Computed values

According to G₀W₀@HSE06 with spin-orbit coupling, BiSb in C2/m (start: HSE06) has an energy margin of the class assignment at the G0W0 level of 0.54 eV, an E_inv (G0W0, negative for inverted bands) of -0.54 eV and a lasting inversion energy E_inv at the G_0W_0 level of -0.54 eV.